| crystal | symmetry | system | experiment | method | result |
|---|---|---|---|---|---|
| monoclinic C15H15IN2O4 | Cc | - | - | r²SCAN+rVV10 shifted to the HSE06 gap | refractive index in the long-wavelength limit 1.86; high-frequency dielectric constant 3.46; n at 589 nm 1.97; birefringence Δn at long wavelengths 0.448; refractive-index anisotropy at 589 nm 0.580; Abbe number V_d 8.8 |
| monoclinic Sr-Ca-Pd-Ga compound SrCaPd2Ga | C2 | (1+1) SL | - | PBEsol | electronic density of states near the Fermi level (within about 0.4 eV) 0.470 states/eV per atom |
| triclinic KI4Br | P-1 | - | - | r²SCAN+rVV10 | principal component of the electric field gradient at the potassium site 0.94 ×10²¹ V/m²; quadrupole asymmetry parameter for potassium 0.44; magnitude of the K quadrupole coupling constant 1.37 MHz; highest-frequency K NQR line 0.705 MHz; principal component of the electric field gradient at the bromine site -29.6 ×10²¹ V/m²; quadrupole asymmetry parameter for bromine 0.56 |
| P63/mmc WSe2(0001)/P63/mmc MoSe2(0001) heterostructure, fit 2 | - | - | the interface of WSe2 with MoSe2: valence band offset 0.3 eV (WSe2's edge is the higher, approximate value, stacked monolayer heterobilayer) | r²SCAN+rVV10 with HSE06 band edges | VBO (WSe2 relative to MoSe2) 0.235 eV; CBO (WSe2 relative to MoSe2) 0.249 eV |
| orthorhombic Ti-Sn compound Ti2Sn | Pnma | - | - | r2SCAN | mean atoms-in-molecules (AIM) charge on Ti 0.78 e; mean atoms-in-molecules (AIM) charge on Sn -1.56 e |
| orthorhombic iron diboride | Pmmn | - | - | r2SCAN | ω_p 2.19 eV; Fermi-surface rms average of v_F 2.81 ×10⁵ m/s; bulk resistivity × electron mean free path 30.9 ×10⁻¹⁶ Ω m²; min. plasma freq. 1.76 eV; max. plasma freq. 2.61 eV; ρ_0λ along the best axis 22.1 ×10⁻¹⁶ Ω m² |
| hexagonal Mo-Co compound Mo4Co3 | P6/mmm | - | - | r2SCAN | imaginary dielectric function ε_2 (interband only) at 0.5 eV 166; imaginary dielectric function ε_2 (interband only) at 0.75 eV 107; imaginary dielectric function ε_2 (interband only) at 1 eV 71; imaginary dielectric function ε_2 (interband only) at 1.25 eV 53; imaginary dielectric function ε_2 (interband only) at 1.5 eV 42; imaginary dielectric function ε_2 (interband only) at 2 eV 32 |
| tetragonal Ca-Pt-Ga compound CaPt2Ga2 | I4/mmm | - | - | r2SCAN | VLT (10 nm film) 28 %; hyperbolic bandwidth 0.00 eV; mean imaginary part of the interband dielectric function from 800 to 2500 nm 37 |
| Zr9C6As4 | P-3m1 | - | - | r2SCAN | crystallographic density D_x 6.65 g/cm³; E_compound − E_competing phases 91 meV per atom; cohesive energy E_c 6.70 eV/atom; electronic DOS g(E_F) 0.36 per eV per atom |
| rhombohedral La-Cu-Al compound LaCu2Al | R-3m | - | - | HSE06 | electronic density of states near the Fermi level (within about 0.2 eV) 0.504 states/eV per atom; ⟨v_F⟩ 5.067 10⁵ m/s; G_H 29.85 GPa; Young's modulus (Voigt–Reuss–Hill average) 78.40 GPa; elastic tensor component C11 140.1 GPa; elastic tensor component C12 48.32 GPa |
| Ba2Pt7O18 | P-1 | - | - | r2SCAN | elastic modulus c44 85.2 GPa; elastic modulus c55 71.6 GPa; elastic modulus c66 78.3 GPa; elastic modulus c14 6.9 GPa; elastic modulus c15 -27.0 GPa; elastic modulus c16 -4.0 GPa |
| orthorhombic Ti-W-Rh compound Ti6WRh5 | Cmmm | - | - | r2SCAN | atomic volume 14.8 Å3/atom |
| monoclinic MgFeP4O12 | C2/c | - | - | r²SCAN+U | first-neighbor distance r(P–O) 1.47 angstrom; first-neighbor distance r(Mg–O) 2.00 angstrom; first-neighbor distance r(Fe–O) 2.03 angstrom |
| orthorhombic Ta-W-Ni compound TaWNi6 | Pmm2 | - | - | r2SCAN | net magnetic moment μ 0.00 Bohr magnetons per atom |
| AuSn2As3 | Cc | 119Sn Mössbauer spectrum | - | r²SCAN+rVV10 | average isomer shift relative to CaSnO3 or SnO2 2.04 mm/s |
| cubic BiIrTe (bismuth iridium telluride) | P213 | temperature: 300 | - | derived from AMSET without the carriers' screening of phonons (r²SCAN's bands fitted to HSE06's, with spin-orbit coupling), and from the phonons' Boltzmann equation (r²SCAN+rVV10) | maximum p-type thermoelectric figure of merit at 600 K (κ_L scaled from 300 K) 0.45 |